Simulation summary

r2SCAN+rVV10 shifted to the HSE06 gap run on InSrLiAs2 in C2/m finished: zero-frequency electronic refractive index = 3.09, ε∞ = 9.55, index of refraction at 589 nm = 3.47, zero-frequency electronic birefringence Δn(0) = 0.136, birefringence at a wavelength of 589 nm = 0.402, photon energy at which the direct absorption coefficient reaches 1 μm⁻¹ = 1.10 eV
r2SCAN+U shifted to the HSE06 gap run on SnMnBaF6 in P3 finished: zero-frequency electronic refractive index = 1.67, ε∞ = 2.77, index of refraction at 589 nm = 1.69, zero-frequency electronic birefringence Δn(0) = 0.046, birefringence at a wavelength of 589 nm = 0.053, Abbe number = 39